Computed values

1. Hf<sub>4</sub>Fe<sub>3</sub>Ir (P4/mmm, tetragonal): PBEsol+DMFT Sommerfeld coefficient γ 29.136 mJ/(mol K²)
2. SrNiIrSn<sub>2</sub> (P4/nmm, tetragonal): PBEsol+DMFT Sommerfeld coefficient γ 8.125 mJ/(mol K²)
3. Nb2GaAl3 (R-3m), at 9 GPa: PBEsol+DMFT Sommerfeld coefficient γ 8.220 mJ/(mol K²)
4. NiCo3 (Pm-3m), on the lattice of MoCo3: PBEsol+DMFT Sommerfeld coefficient γ 103.48 mJ/(mol K²)